Simulation summary

At the r2SCAN+U level, NiO (Fm-3m) shows a phonon mean free path at 50% cumulative lattice thermal conductivity at 300 K (BTE, r2SCAN+U) of 161.2 nm and a Γ$_{4ph}$/Γ$_{total}$ of heat-carrying phonons at 300 K (r2SCAN+U, BTE) of 9.3 %.